DFT results

1. YSnF7 [P21/c, no. 14], Sn(Y) center: r²SCAN with HSE06 band edges emission width at 300 K (hole capture at charge 0) 0.83 eV